We ran r²SCAN on orthorhombic LiMo₃Se₃ (Pmna) and found that its volume of the unit cell is 617.4 Å³ and its number of atoms in the cell is 28.